At the r²SCAN level, Sr2MgGe2O7 (P-421m) shows a total magnetic moment of 0.00 μB per formula unit.
According to r²SCAN, YFeN2 (P4/nmm) has a total magnetic moment of 0.00 μB per formula unit.
At the HSE06 level, Rb3SrNb4(PO4)8 (Cm, monoclinic) (remark: the magnetic order is undecided) shows a total magnetic moment of 1.00 μB per formula unit.
At the vdW-DF2 level, calcium gadolinium oxoborate (Cm, monoclinic) shows a total magnetic moment of 7.00 μB per formula unit.
At the r²SCAN+rVV10 level, thorium tin antimonide (ThSnSb) (P4/nmm, tetragonal) shows a total magnetic moment of 0.00 μB per formula unit.
According to PBEsol, vanadium rhenium germanide (V8ReGe) (P2/m, monoclinic) has a total magnetic moment of 0.00 μB per formula unit.
At the r²SCAN level, intermetallic Mg3TaRh4 (Pmmm, orthorhombic) shows a total magnetic moment of 0.00 μB per formula unit.
According to AM05, lithium cobalt bromide (LiCoBr4) (I-4, tetragonal) has a total magnetic moment of 0.00 μB per formula unit.
According to r²SCAN, intermetallic RuIrSn8 (C222, orthorhombic) has a total magnetic moment of 0.00 μB per formula unit.
At the r²SCAN level, TiAl3-type VPd3 (remark: other calculations of this phase find no net moment) shows a total magnetic moment of 1.26 μB per formula unit.
At the LDA level, zirconium molybdenum carbide (Zr2Mo3C5) (P-6m2, hexagonal) shows a total magnetic moment of 0.00 μB per formula unit.
According to PBE, europium niobium molybdenum nitride (Eu2NbMoN4) (Pmma, orthorhombic) has a total magnetic moment of 13.05 μB per formula unit.
According to r²SCAN, tantalum tungsten boride (TaW2B4) (Immm, orthorhombic) has a total magnetic moment of 0.00 μB per formula unit.
At the r²SCAN+rVV10 level, magnesium tetraphosphide (P2_1/c, monoclinic) shows a total magnetic moment of 0.00 μB per formula unit.
At the r²SCAN+rVV10 level, Sr24As28Te27 (Pm, monoclinic) shows a total magnetic moment of 0.00 μB per formula unit.
According to r²SCANh, lithium strontium osmium oxide (LiSr3OsO6) (R-3c, rhombohedral) has a total magnetic moment of 0.00 μB per formula unit.